DFT results

## KTlHg2Cl6 (space group #15)
r²SCAN+rVV10 results
avg. Bader vol. (K): 20.4 Å3
avg. Bader vol. (Tl): 28.8 Å3
avg. Bader vol. (Hg): 23.0 Å3
avg. Bader vol. (Cl): 30.5 Å3

## Li6Zr6HCl18 (space group #1)
r²SCAN results
C45: 0.1 GPa
C46: 1.5 GPa
C56: 0.9 GPa

## silver thioaluminate (space group #156), uniaxial strain ε = -1% along [11-20]
HSE06 results
calculated Eg^dir: 2.924 eV
E_strain: 0.635 meV per atom
applied uniaxial stress (σ > 0 for tension): -1.121 GPa
measured: unstrained AgAlS2 (chalcopyrite, I-42d): band gap 3.13 eV

## ordered Sr0.75Ca0.25O (space group #65)
r²SCAN results
Vzz at the Ca nucleus: 0.57 ×10²¹ V/m²
Ca quadrupolar asymmetry parameter ηQ: 0.42
abs(CQ) for Ca: 0.560 MHz
highest pure quadrupole resonance frequency of calcium: 0.118 MHz

## Sr3RhTi2O9 (space group #164)
HSE06 results
max. abs. magnetic moment per Rh atom (within atomic spheres): 0.56 Bohr magnetons

## C8H8N8S2Zn (space group #2)
r²SCAN+rVV10 results
Vzz at the Zn nucleus: -2.53 ×10²¹ V/m²
Zn quadrupolar asymmetry parameter ηQ: 0.59
abs(CQ) for Zn: 7.46 MHz
highest pure quadrupole resonance frequency of zinc: 2.11 MHz

## Zr4MoIn3 (space group P4/mmm)
r²SCAN results
n(In 5p) per atom summed over filled states: 2.3
barycentre of the filled part of the In 5p band referenced to the Fermi energy: -2.75 eV

## Pt3Pb on InGaAs2(001)
r²SCAN results
interface energy per unit area: -0.12 J m⁻²

## ordered Ta0.5Nb0.5O2 (space group #31), under an applied pressure of 20 GPa
WC results
DOS near EF (about ±0.4 eV): 0.367 states/eV per atom

## NiIr2Ga3 (space group #164)
r²SCAN results
n(Ni 3d) per atom summed over filled states: 8.9
barycentre of the filled part of the Ni 3d band referenced to the Fermi energy: -2.17 eV
n(Ir 5d) per atom summed over filled states: 8.1
barycentre of the filled part of the Ir 5d band referenced to the Fermi energy: -3.47 eV
n(Ga 4s) per atom summed over filled states: 1.0
barycentre of the filled part of the Ga 4s band referenced to the Fermi energy: -8.38 eV

## Cu2InGaTe4 (space group I-4)
r²SCAN results
compression modulus: 52 GPa

## P4O6 (space group Cmcm), (001) surface
r²SCAN results
surface energy per unit area: 0.02 J m⁻²

## Cu3AuI4 (space group #215)
B3LYP results
calculated bandgap energy: 2.28 eV

## Hf3GeN (space group #63)
r²SCAN results
partial DOS of Hf 5d states at EF per eV and Hf atom: 0.57
partial DOS of Ge 4s states at EF per eV and Ge atom: 0.011
partial DOS of Ge 4p states at EF per eV and Ge atom: 0.14
partial DOS of N 2p states at EF per eV and N atom: 0.061

## Cu2CdSiSe4 (space group Pmn21)
r²SCAN results
Vzz at the Cu nucleus: 1.39 ×10²¹ V/m²
Cu quadrupolar asymmetry parameter ηQ: 0.85
abs(CQ) for Cu: 7.37 MHz
highest pure quadrupole resonance frequency of copper: 4.11 MHz
Vzz at the Cd nucleus: 2.35 ×10²¹ V/m²
Cd quadrupolar asymmetry parameter ηQ: 0.26

## Mo3P2 (space group #62)
r²SCAN results
density of states at the Fermi level: 0.56 per eV per atom

## Sn3Pb3S2Se4 (space group #5)
r²SCAN results
lowest Γ-point phonon frequency excluding acoustic modes (imaginary reported as negative): -37.51 cm⁻¹

## Li3Sm2TmSe6 (space group #12)
r²SCAN results
DOS effective mass md* of the conduction band: 1.1 mₑ
effective DOS Nc (T = 300 K): 3.1e+19 per cm³
E_CB2 − E_CB1: 0.53 eV
hole mass: 0.76 mₑ
hole density-of-states effective mass: 2.0 mₑ
effective density of states for holes at room temperature: 7.1e+19 per cm³

## ordered Sn0.1Ge0.1Si0.8 (space group #44)
WC results
formation enthalpy: 0.06 eV atom⁻¹

## Ga3BP4 (space group #115), +1.5% (001) biaxial strain
GGA-PBEsol results
lowest Γ-point phonon frequency excluding acoustic modes (imaginary reported as negative): 88.08 cm⁻¹

## W2Mo3S4Se6 (space group Cm), sheet, 1 layer
r²SCAN+D3(BJ) results
cleavage energy Ecl: 0.45 J m⁻²

## BaLaMg2 (space group P4/mmm)
GGA-PBEsol results
lowest Γ-point phonon frequency excluding acoustic modes (imaginary reported as negative): 31.67 cm⁻¹

## Ta5ZrC3 (space group #156)
MACE-MPA-0 (machine-learned potential) results
remark: doubtful: the cell is unstable against strain in DFT
compression modulus: 245 GPa

## ordered Sn0.25Si0.75STe (space group #1)
rev-vdW-DF2 results
formation enthalpy: -0.31 eV atom⁻¹